Calculated properties

Crystal  Symmetry  System  Method  Adsorption energy of whole H2O in RPBE [eV]
In1 N2 Ti3  P6₃/mmc, #194  (101̄0) facet  RPBE  -0.49